First-principles data

compound & symmetry & case & method & remark & result \\
\hline
C6H8BKN4 & Cmc21 & - & r2SCAN+rVV10 & - & phonon free energy at 50 K 200 meV atom⁻¹; phonon free energy at 100 K 199 meV atom⁻¹; phonon free energy at 200 K 193 meV atom⁻¹; phonon free energy at 298 K 183 meV atom⁻¹; phonon free energy at 600 K 135 meV atom⁻¹; phonon free energy at 1000 K 33 meV atom⁻¹ \\
D019 Ti3In & P63/mmc & (10-10) surface, 5.1 Å film & HSE06 hybrid DFT & - & electronic DOS in a window of about ±0.2 eV centered on the Fermi energy 0.656 states/eV per atom \\
Pu$_2$SOCl$_2$ & P-4m2 & - & SevenNet-l3i5 (machine-learned potential) & - & E$_{form}$ -2.06 eV atom⁻¹ \\
hexagonal GeSb$_2$Te$_4$ & - & - & r2SCAN + SOC & - & bandgap (r2SCAN, SOC included) 0.00 eV \\
ZrSbAs & C2/m & - & r2SCAN+rVV10 & - & density 7.17 g/cc; formation energy with respect to competing phases 136 meV atom⁻¹; cohesive energy E$_c$ 4.71 eV atom⁻¹; DOS at E$_F$ 0.24 per eV per atom \\
LiV2F6 & P42/mnm & - & r2SCAN+U & - & imaginary dielectric function ε$_2$ (interband only) at 3 eV 0.00; imaginary dielectric function ε$_2$ (interband only) at 5 eV 0.11 \\
Na$_2$NpN$_3$ & C2/m & - & r2SCAN meta-GGA & - & cohesive energy E$_c$ 4.24 eV atom⁻¹; density 6.43 g/cc; E$_{form}$ (SOC) -0.807 eV atom⁻¹ \\
CoTe$_2$I & P-1 & - & r2SCAN+rVV10 & - & resistivity–mean free path product along the worst axis 92.7 ×10⁻¹⁶ Ω m² \\
NaTl2AgI4 & P2/m & - & r2SCAN+rVV10 & - & Na-site V$_{zz}$ 0.124 ×10²¹ V/m²; EFG asymmetry parameter η at the Na site 0.38; magnitude of C$_Q$(Na) 0.313 MHz; highest NQR transition frequency for Na 0.160 MHz; Ag-site V$_{zz}$ 0.51 ×10²¹ V/m²; EFG asymmetry parameter η at the Ag site 0.64 \\
Nd$_2$Rh$_2$In & P4/mbm & - & r2SCAN meta-GGA & - & In 5p orbital occupancy per atom 2.0; E$_F$-referenced center of mass of the occupied In 5p partial DOS -2.23 eV \\
MgZnIn$_4$O$_8$ & F-43m & -1.5% uniaxial strain along [111] & r2SCAN meta-GGA & without LO-TO splitting & top zone-centre optical mode 602 1/cm \\
Sr$_2$Pd$_3$In$_2$ & C2/m & - & r2SCAN meta-GGA & - & Sr-site V$_{zz}$ 3.95 ×10²¹ V/m²; EFG asymmetry parameter η at the Sr site 0.44; magnitude of C$_Q$(Sr) 29.2 MHz; highest NQR transition frequency for Sr 4.78 MHz; In-site V$_{zz}$ -3.64 ×10²¹ V/m²; EFG asymmetry parameter η at the In site 0.42 \\
Ag$_2$MgSnS$_4$ & I-4 & Sn-site vacancy, in the growth that favours it most & r2SCAN with HSE06 band edges & - & formation energy with the Fermi level at midgap 2.71 eV \\
Ca$_4$Cu$_3$Ag & Pmm2 & - & r2SCAN meta-GGA & - & bare conduction-electron plasma energy E$_p$ 4.74 eV; lowest principal unscreened plasma frequency 3.74 eV; position of the lowest plasmon resonance 8.73 eV; localized surface plasmon resonance quality factor −ε$_1$/ε$_2$ at 633 nm 0.74; α$_s$ (opaque sample) 31 %; visible light transmission (VLT) through a 10 nm film 42 % \\
hafnon (HfSiO$_4$) & - & interstitial H atom adjacent to a Si antisite on the Hf site & PBE0 & - & pair binding energy (energy cost of separating the pair) for Si$_\text{Hf}^{+}$ + H$_\text{i}^{+}$ -> (Si$_\text{Hf}$–H$_\text{i}$)$^{2+}$ 0.82 eV; pair binding energy (energy cost of separating the pair) for Si$_\text{Hf}^{0}$ + H$_\text{i}^{+}$ -> (Si$_\text{Hf}$–H$_\text{i}$)$^{+}$ 1.10 eV; pair binding energy (energy cost of separating the pair) for Si$_\text{Hf}^{0}$ + H$_\text{i}^{-}$ -> (Si$_\text{Hf}$–H$_\text{i}$)$^{-}$ 2.67 eV \\
Rb3CeBi3S8 & R-3m & - & r2SCAN+rVV10 & - & energy separation ΔE to the next valence band 0.00 eV \\
Ba$_2$AuSn$_3$ & Fmmm & - & r2SCAN meta-GGA & - & imaginary dielectric function ε$_2$ (interband only) at 3 eV 13; imaginary dielectric function ε$_2$ (interband only) at 5 eV 5.9 \\
ordered Mg$_{0.5}$Zn$_{1.5}$Pd & P6/mmm & - & r2SCAN meta-GGA & - & electronic DOS in a window of about ±0.2 eV centered on the Fermi energy 0.304 states/eV per atom; direction-averaged Drude plasma frequency 6.494 eV; basal-plane Drude plasma energy ħω_p 5.412 eV; Drude plasma frequency for light polarized along c 8.243 eV; ρ$_{0λ}$ averaged over transport directions 11.31 10⁻¹⁶ Ω m²; basal-plane ρλ 14.53 10⁻¹⁶ Ω m² \\
Ba4P2O & Cmce & - & G0W0 with spin-orbit coupling & - & theoretical band gap 1.85 eV \\
MgZnS2 & Pmc21 & Al on Mg's site & DD-RSH-CAM & further charges may be stable & (−/+) level relative to the valence band maximum 4.62 eV; (−/+) level's depth below the conduction band minimum 0.18 eV \\
Sc$_2$Te$_3$ & Fddd & Sb atom occupying a Te lattice site, site 32h at 0.12 0.37 0.54, in the growth that favours it most & r2SCAN+rVV10 with HSE06 band edges & - & formation energy with the Fermi level at midgap 0.73 eV \\
cubic Y$_2$O$_3$ & - & Si atom occupying an Y lattice site adjacent to a Hf atom occupying an Y lattice site & PBE0 & - & pair binding energy (energy cost of separating the pair) for Hf$_\text{Y}^{+}$ + Si$_\text{Y}^{2+}$ -> (Hf$_\text{Y}$–Si$_\text{Y}$)$^{3+}$ -0.26 eV; pair binding energy (energy cost of separating the pair) for Hf$_\text{Y}^{+}$ + Si$_\text{Y}^{+}$ -> (Hf$_\text{Y}$–Si$_\text{Y}$)$^{2+}$ -0.08 eV; pair binding energy (energy cost of separating the pair) for Hf$_\text{Y}^{+}$ + Si$_\text{Y}^{-}$ -> (Hf$_\text{Y}$–Si$_\text{Y}$)$^{0}$ 0.57 eV; pair binding energy (energy cost of separating the pair) for Hf$_\text{Y}^{0}$ + Si$_\text{Y}^{-}$ -> (Hf$_\text{Y}$–Si$_\text{Y}$)$^{-}$ 0.69 eV; pair binding energy (energy cost of separating the pair) for Hf$_\text{Y}^{-}$ + Si$_\text{Y}^{-}$ -> (Hf$_\text{Y}$–Si$_\text{Y}$)$^{2-}$ 0.66 eV \\
P$_2$Te & C2/m & - & r2SCAN+rVV10 & - & stiffness matrix element C$_{11}$ 48.3 GPa; stiffness matrix element C$_{12}$ 6.9 GPa; stiffness matrix element C$_{13}$ 11.7 GPa; stiffness matrix element C$_{22}$ 172 GPa; stiffness matrix element C$_{23}$ 20.5 GPa; stiffness matrix element C$_{33}$ 33.9 GPa \\
Mg3ZnO4 & Pm-3m & - & HSE06 hybrid DFT & - & theoretical band gap 4.25 eV \\
CaNi$_2$Cu & R3m & - & r2SCAN meta-GGA & - & Ca-site V$_{zz}$ -3.83 ×10²¹ V/m²; EFG asymmetry parameter η at the Ca site 0.00; magnitude of C$_Q$(Ca) 3.78 MHz; highest NQR transition frequency for Ca 0.809 MHz; Cu-site V$_{zz}$ 5.56 ×10²¹ V/m²; EFG asymmetry parameter η at the Cu site 0.00 \\
Pb$_8$SSe$_6$Te & Cmmm & - & r2SCAN+rVV10 & doubtful: it includes the strain energy of another functional's geometry & E$_{form}$ -0.65 eV atom⁻¹ \\
NbNS & P21/c & - & r2SCAN+D3(BJ)-ATM & - & E$_{form}$ -0.98 eV atom⁻¹ \\
CuGaW$_2$O$_8$ & C2/c & N atom occupying an O lattice site (next to 1 Cu and 2 W), 1 in 32 & HISS & - & theoretical energy of the lowest unoccupied state relative to the highest occupied state 1.128 eV; net spin magnetization integrated over the cell 1 Bohr magnetons; highest spin magnetic moment among all atomic sites 0.836 Bohr magnetons \\
Sr$_3$Rh$_2$O$_7$ & I4/mmm & - & HSE06 hybrid DFT & - & maximum absolute local magnetic moment on Rh (atomic-sphere integration) 0.53 Bohr magnetons; maximum absolute local magnetic moment on O (atomic-sphere integration) 0.16 Bohr magnetons \\
TlBiSeS & R3m & - & r2SCAN+rVV10 & - & m$_e$* 0.17 m0 \\
Na$_2$Au & I4/mcm & - & r2SCAN meta-GGA & - & orbital-resolved DOS at E$_F$ for Au 5d (eV⁻¹ per Au atom) 0.046 \\
F-43m BN(110) on I-42d ZnSnSb2(110) & - & - & r2SCAN+rVV10 with HSE06 band edges & - & VBO (BN − ZnSnSb$_2$) -2.88 eV; CBO (BN − ZnSnSb$_2$) 2.55 eV \\